1. Si$_{6}$C$_{5}$Ge (space group No. 156): rev-vdW-DF2 volume of the unit cell (Z = 1) 149.8 Å³
2. Al$_{6}$P$_{2}$As$_{3}$Sb (space group No. 8): r2SCAN+D4 volume of the unit cell (24 atoms) 547.6 Å³, volume per atom 22.82 Å³